DFT results

Task: estimate the r2SCAN meta-GGA result for Co4PtAl5 in P4/mmm, No. 123.
Answer: hull distance 29 meV per atom, E_coh 4.88 eV per atom, total density of states (TDOS) at E_F 0.26 per eV per atom, bare Sommerfeld coefficient 6.1 mJ/(mol K²), mass density 7.80 g/cm^3 and formation energy per atom including spin-orbit coupling -0.618 eV per atom